DFT results

r²SCAN run on cubic TaN finished: unit-cell volume = 84.95 Å³, number of atoms in the cell = 8
HSE run on cubic RuPdAs in No. 216 finished: unit-cell volume (Z = 4) = 186.1 Å³
LAK run on tetragonal scheelite BiVO4 finished: unit cell volume = 315.8 Å³, number of atoms in the cell = 24, volume per atom = 13.16 Å³
r2SCAN+rVV10 run on orthorhombic SrMgSnTe4 in No. 23 finished: cell volume (Z = 2) = 491.1 Å³
r²SCAN run on Ta4Al2CN in P-3m1 finished: unit cell volume (Z = 1) = 111.9 Å³, volume per atom = 13.99 Å³
r2SCAN+rVV10 run on tetragonal ordered GeTe0.5Se0.5 in No. 123 finished: unit cell volume = 96.26 Å³, number of atoms in the cell = 4
r²SCAN run on HfPtAuCu in I-4m2 finished: unit cell volume = 128.2 Å³, number of formula units Z = 2
r²SCAN run on monoclinic Ca3Ag4In2 in No. 12 finished: unit-cell volume = 443.3 Å³, number of formula units Z = 2